Crystal & Symmetry & Functional & Volume of the unit cell [Å³] & Number of atoms in the cell \\
\hline
Ca2YGe2Si2 & P-4m2 & r2SCAN & 154.8 & 7 \\